Computed values

monoclinic K₂ZrBr₄Cl₂ (space group #12) was studied in r2SCAN+rVV10, where its mean Bader charge (K) equals 0.88 e, its mean Bader charge (Zr) equals 2.34 e, its mean Bader charge (Br) equals -0.67 e and its mean Bader charge (Cl) equals -0.71 e. Within rVV10, tetragonal MgCo₄Ga₃ (space group #123) is found to have an elastic constant C33 of 232.7 GPa, an elastic constant C44 of 105.9 GPa, a Poisson's ratio (Hill average) of 0.261, a longitudinal speed of sound in a polycrystal of 5.832 km/s, a transverse speed of sound in a polycrystal of 3.317 km/s and an elastic Debye temperature of 474.3 K. Within DFT (r2SCAN), orthorhombic Cu₂Cr₃TaS₈ (space group #51) is found to have a states at Fermi level with spin-orbit coupling of 0.23 per eV per atom and a cohesive energy with spin-orbit coupling of 4.47 eV/atom. Within r2SCAN+rVV10, triclinic C₆H₅N₅ (space group #2) is found to have a formation energy of 0.08 eV/atom. monoclinic CePd₂Al₃In₅ (space group #8) was studied in HSE12s, where its computed band gap equals 0.00 eV. Within DFT (r2SCAN), monoclinic Ag₃Sb₃O₆(PO₄)₂ (space group #14) is found to have a volume of 12.4 Å³/atom. Within DFT (r2SCAN), trigonal Si₃C (space group #164) (remark: without LO-TO splitting) is found to have a highest zone-center phonon of 737 cm-1. crocoite (PbCrO₄) (single point on the r2SCAN geometry) was studied in PBE0, where its computed least direct gap equals 3.65 eV. Measurements on it find a band gap of 2.3 eV. Within r2SCAN with HSE06 band edges, an aluminum-on-nitrogen antisite defect in 3C-AlN (remark: further charges may be stable) is found to have a transition level below conduction band (+1/0) of 0.69 eV, a transition level above valence band (0/-1) of 3.87 eV and a transition level below conduction band (0/-1) of 0.69 eV. Cs2RbHgF5 (space group Immm) was studied in DFT (r2SCAN), where its electron density of states mass equals 0.68 m_e, its effective density of conduction states at 300 K equals 1.4e+19 per cm³, its distance to the next conduction band equals 2.42 eV, its hole mass equals 1.7 m_e, its hole density of states mass equals 7.9 m_e and its effective density of valence states at 300 K equals 5.5e+20 per cm³. rhombohedral Cd₄SnSe₂Te₃ (space group #160) (at the lattice parameters of Pb₄SnSe₂Te₃) was studied in BEEF-vdW (remark: doubtful: the gap is so narrow that the bands may be crossed or inverted), where its computed smallest direct gap equals 0.219 eV. orthorhombic In₅BSb₆ (space group #21) was studied in PET-MAD-S 1.6 (machine-learned potential), where its formation energy equals -0.06 eV/atom. Within optB88-vdW, cubic NaAg₃HfS₄ (space group #215) is found to have a volume of 25.9 Å³/atom. MgAl₂O₄(111) [Fd3̄m] grown on AlGaN₂(100) [Pmc2₁] [wurtzite (11-20)] was studied in r2SCAN+rVV10 with HSE06 band edges, where its valence offset (film less substrate) equals -0.982 eV and its conduction offset (film less substrate) equals 1.90 eV. monoclinic HfZrMo₄O₁₆ (space group #6) was studied in DFT (r2SCAN), where its lattice constant a equals 7.315 Å, its lattice constant b equals 5.891 Å, its lattice constant c equals 9.168 Å, its density equals 3.823 g/cm³, its mean distance to the nearest neighbour equals 1.784 Å and its β of the conventional cell equals 90.04 °. Within PET-OMat-S (machine-learned potential), Eu2ZnCu3Ga4 (space group Cm) is found to have a shear modulus (Hill average) of 26.14 GPa, a Young's modulus (Hill average) of 69.24 GPa, a highest zone-centre vibration of the computed cell of 229.2 cm⁻¹, an energy of mixing from EuCu2Ga2 and EuZn2Ga2 in the P4/nmm structure of 1.401 meV/atom, a Poisson's ratio (Hill average) of 0.324 and a longitudinal speed of sound in a polycrystal of 3.678 km/s.